Simulation summary

- HfZr3O8 (space group I-42m), N on O's site, site 8i at 0.25 0.25 0.85: HSE06 hybrid DFT (remark: further charges may be stable) (+/3+) charge transition level above the VBM 1.99 eV, (+/3+) charge transition level below the CBM 3.85 eV, (−/+) charge transition level above the VBM 2.46 eV, (−/+) charge transition level below the CBM 3.38 eV
- ordered Al2CSe0.5S0.5 (space group I-4), C vacancy, position 2a, x/a = 0, y/b = 0, z/c = 0: r2SCAN with HSE06 band edges (remark: further charges may be stable) (+/2+) charge transition level above the VBM 1.20 eV, (+/2+) charge transition level below the CBM 1.08 eV, (0/+) charge transition level above the VBM 1.63 eV, (0/+) charge transition level below the CBM 0.66 eV
- Ba4TiN4 (space group P-1), H in an interstitial position: HSE06 hybrid DFT (−/+) charge transition level above the VBM 1.10 eV, (−/+) charge transition level below the CBM 0.57 eV
- La2YRhO6 (space group P21/c), Rh vacancy: HSE06 hybrid DFT (3−/2−) charge transition level above the VBM 0.60 eV, (3−/2−) charge transition level below the CBM 3.03 eV
- BeZnSn2As4 (space group I-4), Al on Sn's site, site 2d at 0 0.5 0.75: r2SCAN with HSE06 band edges (−/0) charge transition level above the VBM 0.03 eV, (−/0) charge transition level below the CBM 1.12 eV
- silicon, defect pair of a substitutional Ga impurity and a substitutional Sn impurity: HSE06 hybrid DFT (−/0) charge transition level above the VBM 0.20 eV, (−/0) charge transition level below the CBM 0.94 eV
- monoclinic zirconia, Ru-on-Zr substitution: r2SCAN with HSE06 band edges (remark: further charges may be stable) (3+/4+) charge transition level above the VBM 0.05 eV, (3+/4+) charge transition level below the CBM 5.16 eV, (2+/3+) charge transition level above the VBM 0.36 eV, (2+/3+) charge transition level below the CBM 4.85 eV, (2−/−) charge transition level above the VBM 3.93 eV, (2−/−) charge transition level below the CBM 1.27 eV
- MgSn2O5 (space group Cmcm), interstitial Mg: HSE06 hybrid DFT (remark: further charges may be stable) (+/2+) charge transition level above the VBM 3.41 eV, (+/2+) charge transition level below the CBM 0.19 eV, (0/+) charge transition level above the VBM 3.55 eV, (0/+) charge transition level below the CBM 0.05 eV
- ordered MgTe0.5Se0.5 (space group Cm), interstitial Te: r2SCAN+rVV10 with HSE06 band edges (0/2+) charge transition level above the VBM 0.79 eV, (0/2+) charge transition level below the CBM 2.22 eV
- ordered In0.5Al0.5N (space group Pna21), Al vacancy: HSE06 hybrid DFT (remark: further charges may be stable) (2+/3+) charge transition level above the VBM 0.99 eV, (2+/3+) charge transition level below the CBM 1.79 eV, (+/2+) charge transition level above the VBM 1.64 eV, (+/2+) charge transition level below the CBM 1.14 eV, (−/+) charge transition level above the VBM 1.99 eV, (−/+) charge transition level below the CBM 0.79 eV
- Cu2CdSiS4 (space group Pmn21), Si on Cu's site: HSE06 hybrid DFT (+/3+) charge transition level above the VBM 0.38 eV, (+/3+) charge transition level below the CBM 1.95 eV, (−/+) charge transition level above the VBM 1.67 eV, (−/+) charge transition level below the CBM 0.66 eV
- amorphous Hf33.33O66.67, C in an interstitial position, ⟨…⟩ over sites: HSE06 hybrid DFT (remark: this method failed its lab check; a learned potential made the glass; often metastable) (0/+) charge transition level above the VBM 3.72 eV, (0/+) charge transition level below the CBM 1.89 eV, (−/0) charge transition level above the VBM 3.72 eV, (−/0) charge transition level below the CBM 1.89 eV, (−/+) charge transition level above the VBM 3.72 eV, (−/+) charge transition level below the CBM 1.89 eV